Simulation summary

Cu2TeBr6 (R-3), sheet, 2 layers
functional: rVV10
energy of cleavage: 0.31 J m-2

Zr2Sn3Se10 (C2/m), sheet, 2 layers
functional: r2SCAN+D3(BJ)
energy of cleavage: 0.34 J m-2

tetragonal RuS (P4/nmm), sheet, 4-layer slab
functional: r2SCAN+D3(BJ)
energy of cleavage: 0.55 J m-2

monoclinic ordered W0.5Mo0.5SSe (C2/m), sheet, 2-layer slab
functional: rVV10
energy of cleavage: 0.46 J m-2

monoclinic Ti2TeSe6 (C2/m), sheet, 3-layer slab
functional: r2SCAN+D3(BJ)
energy of cleavage: 0.39 J m-2

rhombohedral TiHf2Te6 (R-3), sheet, 2-layer slab
functional: r2SCAN+D3(BJ)
energy of cleavage: 0.39 J m-2

trigonal H2P2ZrO6 (P-3), sheet, 1-layer-thick film
functional: HSE06+D3
energy of cleavage: 0.23 J m-2

orthorhombic SnZrSe4 (Imm2), sheet, 1-layer-thick film
functional: vdW-DF2
energy of cleavage: 0.24 J m-2

orthorhombic SiTe (Cmc2_1), sheet, 1-layer-thick film
functional: rVV10
energy of cleavage: 0.40 J m-2

monoclinic Sb2SeTe2 (P2_1/m), sheet, 1-layer-thick film
functional: r2SCAN+D3(BJ)
energy of cleavage: 0.30 J m-2

monoclinic HBiSe2O6 (Cc), sheet, 1-layer-thick film
functional: PET-MAD-S 1.6+D3(BJ) (machine-learned potential)
energy of cleavage: 0.34 J m-2

trigonal Mn2MgO8 (P-3m1), sheet, 1-layer-thick film
functional: HSE06+D3
energy of cleavage: 0.20 J m-2

Sn2S3Te (Pmc21), sheet, 2 layers
functional: rVV10
energy of cleavage: 0.37 J m-2

rhombohedral CaGe2P2 (R-3m), sheet, 1-layer-thick film
functional: DFT (LDA)
energy of cleavage: 0.85 J m-2

rhombohedral LaHCl2 (R3m), sheet, 1-layer-thick film
functional: rVV10
energy of cleavage: 0.24 J m-2

monoclinic ordered Sb2SSe0.5Te1.5 (Cm), sheet, 1-layer-thick film
functional: r2SCAN+D3(BJ)
energy of cleavage: 0.35 J m-2

monoclinic VTe2 (C2/m), sheet, 2 layers
functional: r2SCAN+D3(BJ)
remark: doubtful
energy of cleavage: 0.53 J m-2

MoTe2 (P63mc), sheet, 3 layers
functional: DFT (LDA)
energy of cleavage: 0.18 J m-2

monoclinic W4TaS8Se2 (Cm), sheet, 1-layer-thick film
functional: r2SCAN+D3(BJ)
energy of cleavage: 0.47 J m-2

WMoS4 (Pc), sheet, 2 layers
functional: HSE06+D3
energy of cleavage: 0.37 J m-2

monoclinic SnVSSe3 (Pm), sheet, 1-layer-thick film
functional: BEEF-vdW
energy of cleavage: 0.21 J m-2

monoclinic CrTe2I (C2/m), sheet, 2-layer slab
functional: MACE-MPA-0+D3(BJ) (machine-learned potential)
energy of cleavage: 0.45 J m-2

monoclinic Sn4ZrS10 (C2/m), sheet, 2-layer slab
functional: PET-OMAD-S+D3(BJ) (machine-learned potential)
energy of cleavage: 0.54 J m-2

rhombohedral ScI3 (R-3), sheet, 2-layer slab
functional: rVV10
energy of cleavage: 0.29 J m-2

YHSe2 (P21/m), sheet, 1 layer
functional: vdW-DF2
energy of cleavage: 0.25 J m-2

rhombohedral Ta3CSe3 (R-3), sheet, 1-layer-thick film
functional: vdW-DF3-opt2
energy of cleavage: 0.38 J m-2

monoclinic RhBr3 (C2/m), sheet, 4-layer slab
functional: rVV10
energy of cleavage: 0.33 J m-2